First-principles data

According to r2SCAN, LaMgPd$_5$P$_2$ (space group #123) has an imaginary part of the dielectric constant due to interband transitions at 0.5 eV of 35, an imaginary part of the dielectric constant due to interband transitions at 0.75 eV of 28, an imaginary part of the dielectric constant due to interband transitions at 1 eV of 35, an imaginary part of the dielectric constant due to interband transitions at 1.25 eV of 39, an imaginary part of the dielectric constant due to interband transitions at 1.5 eV of 39 and an imaginary part of the dielectric constant due to interband transitions at 2 eV of 18.